r2SCAN gives HfZrAu (space group I4mm) a distance between the nearest hafnium and gold atoms of 2.91 Å and a distance between the nearest zirconium and gold atoms of 3.05 Å. r²SCAN+U+rVV10 gives the barium cobalt chloride Ba₂CoCl₆ (space group P2₁/c) a distance between the nearest cobalt and chlorine atoms of 2.36 Å and a distance between the nearest barium and chlorine atoms of 3.10 Å. r2SCAN predicts that margarite (CaAl₄Si₂O₁₂H₂) has a distance between the nearest hydrogen and oxygen atoms of 0.96 Å, a distance between the nearest silicon and oxygen atoms of 1.62 Å, a distance between the nearest aluminum and oxygen atoms of 1.72 Å and a distance between the nearest calcium and oxygen atoms of 2.40 Å. r²SCAN+rVV10 gives the cesium protactinium selenide CsPaSe₂ (space group P2₁/m) a distance between the nearest protactinium and selenium atoms of 2.93 Å and a distance between the nearest cesium and selenium atoms of 3.50 Å. r2SCAN predicts that the sodium cerium nickel sulfide NaCeNiS₃ (space group Cmcm) has a distance between the nearest nickel and sulfur atoms of 2.27 Å, a distance between the nearest cerium and sulfur atoms of 2.74 Å and a distance between the nearest sodium and sulfur atoms of 3.01 Å. r2SCAN gives Bi2AmO4At (space group P4/mmm) a distance between the nearest bismuth and oxygen atoms of 2.25 Å, a distance between the nearest americium and oxygen atoms of 2.46 Å and a distance between the nearest bismuth and astatine atoms of 3.72 Å. r2SCAN gives CaZr₄(PO₄)₆ (calcium zirconium phosphate) (space group R-3) a distance between the nearest phosphorus and oxygen atoms of 1.52 Å, a distance between the nearest zirconium and oxygen atoms of 2.02 Å and a distance between the nearest calcium and oxygen atoms of 2.45 Å. r²SCAN+rVV10 gives KNaOsBr6 (space group P-31c) a distance between the nearest osmium and bromine atoms of 2.49 Å, a distance between the nearest sodium and bromine atoms of 2.92 Å and a distance between the nearest potassium and bromine atoms of 3.20 Å.